Computed values

compound  symmetry  functional  remark  result
CsNdTe$_{2}$  No. 166  GGA-PBEsol  other calculations of this phase find no net moment  net magnetic moment 3.0 μB/formula unit
Hf$_{4}$Cd$_{2}$O  No. 12  r²SCAN  -  net moment m per formula unit 0.00 μ_B
AgCd2AlS4  I-42m  r²SCAN  -  net magnetic moment 0.00 μB per formula unit
W$_{4}$Re  No. 139  GGA-PBEsol  -  total spin moment 0.00 μB/formula unit
MgCoCuZn$_{2}$As$_{3}$  No. 11  r²SCAN+rVV10  -  magnetic moment 0.00 μB per formula unit
La$_{2}$OTe$_{2}$  No. 72  r²SCAN  -  magnetic moment 0.00 μB per formula unit
Ca$_{2}$Al$_{2}$SiO$_{6}$(OH)$_{2}$  No. 121  r²SCAN  -  magnetic moment 0.00 μB/formula unit
Ni2ZnGe3  R-3m  r²SCAN  -  magnetic moment 0.00 μB/formula unit